Formula  Space group  System  Theory  Lowest Γ-point phonon frequency excluding acoustic modes (imaginary reported as negative) [cm-1]
rhombohedral GeBi2STe3  R3m  -  r2SCAN+rVV10  31.24
monoclinic Cs4AuCuAs2  C2/m  at 6 GPa  r2SCAN  51.18
rhombohedral GaAl3BP5  R3m  -  r2SCAN  70.65
tetragonal TiCuAl2  P4/mmm  -  PET-OMat-S (machine-learned potential)  150.1